Simulation summary

orthorhombic Sm2CoGa3 (Pmm2, No. 25) by r2SCAN+rVV10 (remark: 4f moments left out) => net magnetic moment 0.00 μB per formula unit
tetragonal Ti2TaNb3Mn6 (I4mm, No. 107) by DFT (PBEsol) (remark: doubtful) => net magnetic moment 0.45 μB per formula unit
ScRuSi (P-62m) by r2SCAN meta-GGA => net magnetic moment 0.00 μB per formula unit
tetragonal PuCuIn5 (P4/mmm, No. 123) by r2SCAN meta-GGA => net magnetic moment 0.00 μB per formula unit
tetragonal KBaIr (P4/nmm, No. 129) by r2SCAN meta-GGA (remark: the magnetic order is undecided) => net magnetic moment 0.5 μB per formula unit
tetragonal TiFe2In (P4/mmm, No. 123) by r2SCAN+SOC (remark: doubtful) => net magnetic moment 3.30 μB per formula unit
Yb2CdS4 (Fd-3m) by optB88-vdW (remark: in its own antiferromagnetic order) => net magnetic moment 0.00 μB per formula unit
monoclinic Ni2Pt4Cu5 (P2/m, No. 10) by r2SCAN meta-GGA => net magnetic moment 0.00 μB per formula unit
tetragonal HgZn2Be7Te10 (P-4m2, No. 115) by r2SCAN+rVV10 => net magnetic moment 0.00 μB per formula unit
monoclinic AsS2 (Pm, No. 6) by r2SCAN+rVV10 => net magnetic moment 0.00 μB per formula unit
monoclinic K2Ag2ThSe4 (C2/m, No. 12) by r2SCAN+rVV10 => net magnetic moment 0.00 μB per formula unit
CsRhTiO4 (Pmmn) by r2SCAN+rVV10 => net magnetic moment 0.00 μB per formula unit
tetragonal MnZn2 (P4/mmm, No. 123) by r2SCAN meta-GGA (remark: not the ground state) => net magnetic moment 3.42 μB per formula unit
orthorhombic TiCu3Ag5 (Imm2, No. 44) by r2SCAN meta-GGA (remark: another spin order may be lower) => net magnetic moment 1.67 μB per formula unit
tetragonal Fe2CoPd (P4/mmm, No. 123) by DFT (PBE) (remark: another spin order may be lower) => net magnetic moment 7.58 μB per formula unit
CaCu32Hg15O64 (I-4) by r2SCAN+U => net magnetic moment 0.00 μB per formula unit
BaFe4O4(AsO4)2 (R3m) by r2SCAN+U => net magnetic moment 0.00 μB per formula unit
monoclinic Cu2ZnSiTeS3 (Cm, No. 8) by HSE06 hybrid DFT => net magnetic moment 0.00 μB per formula unit
Ba6N (Pnma) by r2SCAN+D3 (remark: the magnetic order is undecided) => net magnetic moment 1.07 μB per formula unit
monoclinic Cs2AlPu3O12 (C2/m, No. 12) by r2SCAN+U => net magnetic moment 0.00 μB per formula unit
rhombohedral CoCr2SnO6 (R3, No. 146) by r2SCAN meta-GGA (remark: another spin order may be lower) => net magnetic moment 3.0 μB per formula unit
tetragonal CoRuIr6 (P4/mmm, No. 123) by r2SCAN meta-GGA => net magnetic moment 0.00 μB per formula unit
trigonal Cd2GeI6 (P-3m1, No. 164) by r2SCAN+D4 => net magnetic moment 0.00 μB per formula unit
tetragonal PtCoCu2 (I-4m2, No. 119) by DFT (PBEsol) (remark: another spin order may be lower) => net magnetic moment 2.07 μB per formula unit
rhombohedral BaPbSb (R-3m, No. 166) by r2SCAN+rVV10 => net magnetic moment 0.00 μB per formula unit
rhombohedral Lu2SnC (R-3m, No. 166) by DFT (PBEsol) => net magnetic moment 0.00 μB per formula unit
HfFeIr2CoNiGa2 (I212121) by BEEF-vdW (remark: another spin order may be lower) => net magnetic moment 3.29 μB per formula unit
orthorhombic FeNi5 (Cmmm, No. 65) by mBEEF => net magnetic moment 6.57 μB per formula unit
trigonal Mo4Ir3Ni3 (P3m1, No. 156) by DFT (PBEsol) (remark: another spin order may be lower) => net magnetic moment 0.63 μB per formula unit
rhombohedral AgTaO3 (R-3c, No. 167) by r2SCAN meta-GGA => net magnetic moment 0.00 μB per formula unit
monoclinic K3Nd(PO4)2 (P21/m, No. 11) by r2SCAN meta-GGA (remark: 4f moments left out) => net magnetic moment 0.00 μB per formula unit
rhombohedral La2FeCdO6 (R-3, No. 148) by DFT (PBEsol) (remark: another spin order may be lower) => net magnetic moment 2.0 μB per formula unit